{"compound": "tetragonal Ge2 Pd2 U1", "space_group": "I4/mmm", "method": "BEEF-vdW", "conventional cell volume (Z = 2) [Å³]": 189.0}
{"compound": "trigonal Au2 Ca1 Sn2 Y1", "space_group": "P-3m1", "method": "r2SCAN+D3(BJ)", "unit cell volume [Å³]": 141.5, "number of atoms in the cell": 6}
{"compound": "AgCuSe", "space_group": "Cmcm", "method": "PBEsol", "cell volume [Å³]": 230.8, "number of formula units Z": 4}
{"compound": "rhombohedral magnesium orthotellurate (Mg3TeO6)", "space_group": "R-3", "method": "r2SCAN", "cell volume V (hexagonal axes) [Å³]": 661.2, "number of atoms in the cell": 60}
{"compound": "SnSi7", "space_group": "R3m", "method": "SevenNet-0 (machine-learned potential)", "cell volume V (hexagonal axes) [Å³]": 523.3, "number of formula units Z": 3}
{"compound": "tetragonal C2 Si1 Ti1", "space_group": "P-4m2", "method": "r2SCAN", "conventional cell volume [Å³]": 47.01, "number of atoms in the cell": 4}
{"compound": "CsMgPdF5", "space_group": "Imma", "method": "r2SCAN+rVV10", "volume of the unit cell (Z = 4) [Å³]": 502.4}
{"compound": "orthorhombic Al1 Ta5", "space_group": "Cmmm", "method": "PBEsol", "unit cell volume [Å³]": 207.6, "number of atoms in the cell": 12, "volume per atom [Å³]": 17.30}
{"compound": "tetragonal O2 Sb2 Se1", "space_group": "I4/mmm", "method": "r2SCAN", "unit cell volume [Å³]": 169.6, "number of formula units Z": 2}
{"compound": "monoclinic O8 Rh1 S1 Se1", "space_group": "Cm", "method": "rev-vdW-DF2", "conventional cell volume [Å³]": 301.6, "number of formula units Z": 2}
{"compound": "cubic Bi1 In2 Pb1 Zr12", "space_group": "Fm-3", "method": "PET-MAD-S 1.6 (machine-learned potential)", "cell volume V [Å³]": 1463, "number of formula units Z": 4}
{"compound": "MgAg2TiSe4", "space_group": "I-4", "method": "PBEsol", "unit-cell volume (16 atoms) [Å³]": 404.2, "volume per atom [Å³]": 25.26}
{"compound": "rhombohedral Co1 Ni2 Ru1 Si8", "space_group": "R-3m", "method": "GFN1-xTB (tight binding)", "volume of the unit cell (hexagonal axes) [Å³]": 537.3, "number of formula units Z": 3}
{"compound": "Pb2Sn2HgS5", "space_group": "Cm", "method": "r2SCAN", "volume of the unit cell [Å³]": 517.3, "number of atoms in the cell": 20}
{"compound": "ZnInAsTe", "space_group": "R3m", "method": "PBEsol", "unit cell volume (hexagonal axes) [Å³]": 337.5, "number of formula units Z": 3}
{"compound": "NiAs-type magnesium selenide", "method": "B1WC", "unit cell volume (Z = 2) [Å³]": 80.38}
{"compound": "Sc2AgCu2", "space_group": "I4/mmm", "method": "r2SCAN", "unit-cell volume [Å³]": 169.0, "number of formula units Z": 2}
{"compound": "jarosite-type RbFe3(SeO4)2(OH)6", "method": "r2SCAN+U", "unit cell volume (hexagonal axes) [Å³]": 861.1, "number of atoms in the cell": 78}
{"compound": "trigonal Cd1 Hg1 Te3 Zn1", "space_group": "P3m1", "method": "PET-OMat-S+D3(BJ) (machine-learned potential)", "unit cell volume [Å³]": 391.5, "number of atoms in the cell": 12, "volume per atom [Å³]": 32.63}
{"compound": "LiGa2SbO6", "space_group": "R3", "method": "r2SCAN", "conventional cell volume (hexagonal axes, Z = 3) [Å³]": 302.1}
{"compound": "ScCu2", "space_group": "I4/mmm", "method": "PBEsol", "conventional cell volume (6 atoms) [Å³]": 87.12, "volume per atom [Å³]": 14.52}
{"compound": "tetragonal ordered Cs0.25K0.75Cl0.5I0.5", "space_group": "I4/mmm", "method": "PBEsol", "cell volume V [Å³]": 648.4, "number of atoms in the cell": 16, "volume per atom [Å³]": 40.53}
{"compound": "HgF", "space_group": "I4/mmm", "method": "r2SCAN+rVV10", "unit cell volume [Å³]": 142.2, "number of atoms in the cell": 8, "volume per atom [Å³]": 17.77}
{"compound": "orthorhombic Ag2 Cd1 Ge1 S2 Se2", "space_group": "Fmm2", "method": "PET-OMat-S (machine-learned potential)", "cell volume V (Z = 4) [Å³]": 812.8}
{"compound": "Ba4Mg21Te5", "space_group": "P321", "method": "r2SCAN+rVV10", "unit cell volume (30 atoms) [Å³]": 868.5}
{"compound": "tetragonal ordered Ba0.5Sr0.5PdBN", "space_group": "P4/nmm", "method": "r2SCAN", "unit cell volume (16 atoms) [Å³]": 250.7, "volume per atom [Å³]": 15.67}
{"compound": "hexagonal As2 Ba1 Zr1", "space_group": "P63/mmc", "method": "WC", "cell volume [Å³]": 206.8, "number of atoms in the cell": 8}
{"compound": "orthorhombic copper germanium telluride (Cu2GeTe3)", "space_group": "Imm2", "method": "PBEsol", "cell volume V (Z = 2) [Å³]": 314.1}
{"compound": "hexagonal Ag2 S6 Te1 V3", "space_group": "P-62m", "method": "PET-OMat-S (machine-learned potential)", "conventional cell volume [Å³]": 215.6, "number of atoms in the cell": 12}
{"compound": "orthorhombic Cd1 Hg2 S3", "space_group": "Imm2", "method": "PBEsol", "conventional cell volume (12 atoms) [Å³]": 301.6, "volume per atom [Å³]": 25.14}
{"compound": "cubic ruthenium diselenide (RuSe2)", "space_group": "Pa-3", "method": "r2SCAN+rVV10", "unit cell volume [Å³]": 210.7, "number of atoms in the cell": 12}
{"compound": "H3OI", "space_group": "R3m", "method": "SevenNet-l3i5+D3(BJ) (machine-learned potential)", "remark": "doubtful: it relaxed to a cell whose proportions differ from the given one's by over 8%", "cell volume V (hexagonal axes, Z = 3) [Å³]": 247.7}